Computed values

* Cs4LiSiO4 [P-4], (120) surface: DFT-PBE γ$_{surf}$ 0.04 J m⁻²
* CoMn [#187], (11$\bar{2}$0) slab, d$_{slab}$ = 7.3 Å: DFT-PBE (remark: doubtful: it includes the strain energy of another functional's geometry) γ$_{surf}$ 3.37 J m⁻²
* V7Pt [I4/mmm], (112) surface: DFT-PBE γ$_{surf}$ 2.75 J m⁻²
* GaIn$_3$N$_3$As [#156], (11$\bar{2}$0) slab, d$_{slab}$ = 5.4 Å: DFT-PBEsol γ$_{surf}$ 0.76 J m⁻²
* Hf2Te [P4/nmm], (001) surface: DFT-r2SCAN γ$_{surf}$ 0.07 J m⁻²
* NiAs-type CrTe [P63/mmc], (11-20) surface, 6.1 Å film: DFT-PBEsol γ$_{surf}$ 0.72 J m⁻²
* BiTlCl$_6$ [#12], (100) slab: vdW-DF3-opt2 γ$_{surf}$ 0.10 J m⁻²
* ordered HfGe$_{0.5}$Si$_{1.5}$ [#5], (100) slab, d$_{slab}$ = 6.6 Å: DFT-PBEsol γ$_{surf}$ 1.94 J m⁻²
* Ru$_3$Ta$_6$Y [#123], (001) slab, another cut of the same face: DFT-r2SCAN γ$_{surf}$ 1.97 J m⁻²
* Zn$_3$CuTe$_4$ [#186], (10$\bar{1}$0) slab: DFT-PBE γ$_{surf}$ 0.24 J m⁻²
* PdBaH [#63], (150) slab: DFT-r2SCAN (remark: perhaps lowered by a distortion) γ$_{surf}$ 0.35 J m⁻²
* BiIn$_2$Au$_3$ [#63], (010) slab: r2SCAN+rVV10 γ$_{surf}$ 0.60 J m⁻²
* AuTh$_2$Ge$_3$ [#44], (103) slab: r2SCAN+rVV10 γ$_{surf}$ 1.08 J m⁻²
* Ga$_3$Zr [#139], (100) slab, d$_{slab}$ = 5.9 Å: DFT-PBE γ$_{surf}$ 1.42 J m⁻²
* SrPdP [P21/c], (110) surface: DFT-r2SCAN γ$_{surf}$ 0.79 J m⁻²
* IrTiGe [#62], (112) slab: DFT-r2SCAN γ$_{surf}$ 1.67 J m⁻²